DFT results

formula; space group; theory; result
Pd7Ge3Si; P-6m2; DFT (r2SCAN); "unit cell volume 169.5 Å³; number of formula units Z 1"
Fe2GeO5; P1; r²SCAN+U; "cell volume V 162.6 Å³; number of formula units Z 2; volume per atom 10.16 Å³"
CsKNiF4; P4/mmm; PBE+U; "conventional cell volume (14 atoms) 248.2 Å³; volume per atom 17.73 Å³"
NaLiS2; I-4m2; DFT (r2SCAN); "cell volume 203.9 Å³; number of atoms in the cell 8"
Hg2NpO4; P-1; r²SCAN+rVV10; "unit cell volume 115.5 Å³; number of formula units Z 1; volume per atom 16.50 Å³"
weberite-type Ag2Te2O7; -; DFT (r2SCAN); "cell volume (44 atoms) 563.9 Å³; volume per atom 12.82 Å³"
Hf5O2S8; C2/m; r²SCAN+rVV10; unit cell volume (30 atoms) 614.1 Å³
TiCuPt3Al; Amm2; DFT (r2SCAN); "unit cell volume 176.0 Å³; number of atoms in the cell 12; volume per atom 14.66 Å³"